First-principles data

compound	space group	theory	result
SrHg2Al2	#139	r2SCAN	cell volume V 233.8 Å³; number of formula units Z 2
Pb6C24ClF11	#1	r²SCAN+rVV10	cell volume V 560.7 Å³; number of atoms in the cell 42; volume per atom 13.35 Å³
Pd2AuAl3	#123	vdW-DF-C09	unit cell volume (Z = 1) 89.13 Å³
NbMoCuAl3	R3m	HSE06	unit cell volume (hexagonal axes, Z = 3) 260.1 Å³